DFT (r2SCAN) run on BaCa2Au3 (Cmmm, no. 65) finished: ρλ figure of merit along the worst transport axis = 14.6 ×10⁻¹⁶ Ω m²
DFT (r2SCAN) run on Sr2InOsO6 (P21/c) finished: average Bader charge of Sr = 1.63 e, average Bader charge of In = 2.00 e, average Bader charge of Os = 2.33 e, average Bader charge of O = -1.26 e
r2SCAN+rVV10 run on zirconium tin carbide MAX phase finished: c33 = 253 GPa, c44 = 99.2 GPa, c66 = 88.0 GPa
DFT (r2SCAN) run on Ba3Ta2MoO9 (P-3m1, no. 164) finished: average spin moment m_s per Mo site including the moments it induces = 1.99 Bohr magnetons
DFT (r2SCAN) run on Ba3Rh(BO3)3 (R-3, no. 148) finished: ΔE_hull = 0.0 meV/atom, cohesive energy (E_coh) = 6.14 eV/atom, ρ = 5.42 g/cm3
DFT (r2SCAN) run on CrMnFe (I4mm, no. 107) finished: magnetic polarization J = 1.08 T, spin polarization P at the Fermi energy = -16 %
r2SCAN+rVV10 run on Ba8PtO2 (C2/m, no. 12) (remark: metallic, and in good metals electrons carry most of the heat) finished: Pugh's ratio B/G = 1.92, P-wave velocity V_P = 2.10 km/s, S-wave velocity V_S = 1.16 km/s, mean sound velocity v_m = 1.30 km/s, θ_D = 106 K, glass limit of κ_lat = 0.18 W/m·K
DFT (PBEsol) run on Ag8Fe (I4/mmm, no. 139) (remark: not the ground state) finished: lowest Γ-point phonon frequency excluding acoustic modes (imaginary reported as negative) = 91.22 cm^-1
DFT (r2SCAN) run on LaPtCu2Ga2 (Cmmm, no. 65) finished: ρλ figure of merit along the worst transport axis = 13.2 ×10⁻¹⁶ Ω m²
PET-OMat-S (machine-learned potential) run on Sn3Ge5 (I-42m) (remark: doubtful: the cell and its end members may not have kept one structure) finished: mixing energy relative to Sn and Ge in the I41/amd structure = 15.60 meV/atom
DFT (r2SCAN) run on Fe6Co (R-3m) finished: average volume per atom = 11.5 Å³/atom
r2SCAN+rVV10 with HSE06 band edges run on orpiment (arsenic(III) sulfide), Ge replacing As (Ge(As)), 4e position (0.38, 0.18, 0.01), grown under conditions most conducive to this defect finished: formation energy ΔE_f with the Fermi level at the center of the bandgap = 0.89 eV
DFT (r2SCAN) run on MgFe2P2 (I4/mmm) finished: largest sphere-integrated spin magnetisation = 1.04 Bohr magnetons
r2SCAN+SOC run on In3AlSb4 (P-43m), electrons (remark: The undoped crystal's own electrons and holes change the coefficient by 10 μV/K or more up to 10¹⁸ per cm³ at 900 K, and the second set's often at heavier doping and lower temperature too. Those values hang on the gap, and on giving electrons and holes the same relaxation time. r2SCAN usually makes a gap too narrow. HSE06 gives these bands a gap of 0.60 eV) finished: Seebeck coefficient S at room temperature and doping concentration 1e+18 cm⁻³ = -106 μV K⁻¹, Seebeck coefficient S at room temperature and doping concentration 1e+19 cm⁻³ = -54 μV K⁻¹, Seebeck coefficient S at room temperature and doping concentration 1e+20 cm⁻³ = -65 μV K⁻¹
hybrid DFT (HSE06) run on cubic yttria, H–H complex (H(i)–H(i)) finished: magnetic moment (q = +2) = 0 Bohr magnetons, magnetic moment (q = 0) = 0 Bohr magnetons, magnetic moment (q = -2) = 0 Bohr magnetons
DFT (r2SCAN) run on Sr3IrGa3 (C2/m, no. 12) finished: elastic stiffness C46 = 3.5 GPa
DFT (r2SCAN) run on Na4(AsO4)(OH) (Pnma) finished: effective mass of electrons = 0.48 m_0
DFT (r2SCAN) run on Mo2Ni9Zn (P4/mmm, no. 123) finished: molybdenum electric field gradient (V_zz) = 2.27 ×10²¹ V/m², asymmetry parameter of the electric field gradient at Mo = 0.00, magnitude of the Mo quadrupole coupling constant = 1.21 MHz, highest ν_NQR(Mo) = 0.362 MHz, zinc electric field gradient (V_zz) = 0.62 ×10²¹ V/m², asymmetry parameter of the electric field gradient at Zn = 0.00
DFT (r2SCAN) run on CaZn2GaSi (I-4m2, no. 119) finished: phonon-limited basal-plane resistivity at room temperature = 11.17 micro-ohm cm, phonon-limited resistivity along the c axis at room temperature = 83.11 micro-ohm cm, λ_e-ph = 0.403, 300 K electron mean free path = 11.18 nm
DFT (r2SCAN) run on W2Mo (C2/m, no. 12) finished: 5d orbital population per W atom (occupied states) = 4.9, occupied W 5d band centre relative to E_F = -3.20 eV, 4d orbital population per Mo atom (occupied states) = 5.2, occupied Mo 4d band centre relative to E_F = -3.10 eV
HSE06+D3 run on Sn2S3Se (C2/m), sheet, 2 layers finished: theoretical band-gap energy = 1.87 eV
DFT (r2SCAN) run on SrCoGe3 (I4mm, no. 107) finished: 3d orbital population per Co atom (occupied states) = 8.1, occupied Co 3d band centre relative to E_F = -1.54 eV, 4s orbital population per Ge atom (occupied states) = 1.6, occupied Ge 4s band centre relative to E_F = -8.27 eV, 4p orbital population per Ge atom (occupied states) = 2.9, occupied Ge 4p band centre relative to E_F = -3.02 eV
DFT (PBEsol) run on La4C4S3O (Cm, no. 8) finished: enthalpy of formation = -1.24 eV/atom
DFT (r2SCAN) run on Ru3IrO8 (Immm), dilute Co solute (remark: it replaces Ru) finished: ΔH_soln (at solute saturation) = 0.44 eV, solute-induced volume change = -5.7 Å³ per solute atom
DFT (r2SCAN) run on SrSnSi3O9 (P-6c2, no. 188) (remark: signs depend on the cell's orientation) finished: Pockels coefficient r22 = -0.85 pm/V
DFT (r2SCAN) run on Mn3Co4Pt (P-6m2, no. 187), spin polarisation off finished: average volume per atom = 10.8 Å³/atom
DFT (r2SCAN) run on MnNi5 (P-62m, no. 189) finished: manganese 3d density of states at the Fermi energy per eV per manganese atom = 0.26, nickel 3d density of states at the Fermi energy per eV per nickel atom = 0.96
r2SCAN+rVV10 run on C16H11NO2 (P-1) finished: effective mass of electrons = 3.50 m_0
DFT (r2SCAN) run on NiAu4Cu5 (1 1 0) surface (P4/mmm, no. 123), thickness t = 8.2 Å finished: theoretical band-gap energy = 0.00 eV
DFT (r2SCAN) run on CaLa3Au4 (I4/mmm, no. 139) finished: 5d orbital population per La atom (occupied states) = 2.3, occupied La 5d band centre relative to E_F = -2.38 eV, 4f orbital population per La atom (occupied states) = 0.2, occupied La 4f band centre relative to E_F = -2.21 eV, 5d orbital population per Au atom (occupied states) = 9.6, occupied Au 5d band centre relative to E_F = -4.78 eV
DD-RSH-CAM run on Mg4Te3S (Pmn21), interstitial H finished: ε(+/-) − E_v = 1.86 eV, E_c − ε(+/-) = 2.17 eV
HSE06+SOC run on In6WO12 (R-3, no. 148), negative charge carriers (e⁻) finished: largest ratio of power factor to scattering time at room temperature = 2.2 ×10¹⁰ W/(m K² s), largest ratio of power factor to scattering time at 600 K = 6.0 ×10¹⁰ W/(m K² s), largest ratio of power factor to scattering time at 900 K = 10 ×10¹⁰ W/(m K² s)